DFT-PBEsol gives Ba2SrAs2 [P-3m1] a formation enthalpy of -1.05 eV/atom.
DFT (LDA) gives TaRbSI$_2$Cl$_2$ [#5] a formation enthalpy of -1.39 eV/atom.
DFT-PBEsol predicts that Be$_2$SSe [#122] has a formation enthalpy of -0.95 eV/atom.
r2SCAN+rVV10 gives BiSbSeBr [#166] a formation enthalpy of -0.45 eV/atom.
DFT-HSE06 predicts that Au$_3$RbSi [#160] has a formation enthalpy of -0.22 eV/atom.
r2SCAN+rVV10 predicts that Mg$_4$Te$_3$Se [#115] has a formation enthalpy of -1.12 eV/atom.
BEEF-vdW gives NiZrSi$_2$ [#31] a formation enthalpy of -0.62 eV/atom.
DFT-HSE06 predicts that CdCa$_2$O$_3$ [#71] has a formation enthalpy of -2.36 eV/atom.
DFT-r2SCAN predicts that GaNi$_{14}$V [#123] has a formation enthalpy of -0.10 eV/atom.
DFT-r2SCAN predicts that Al$_3$Dy [#221] has a formation enthalpy of -0.46 eV/atom.
PBEsol+D3(BJ) gives HgCd$_3$Zn$_2$O$_6$ [#1] (remark: doubtful: it includes the strain energy of another functional's geometry) a formation enthalpy of -1.02 eV/atom.
DFT-r2SCAN predicts that Zn$_5$Pd$_4$Zr [#123] has a formation enthalpy of -0.53 eV/atom.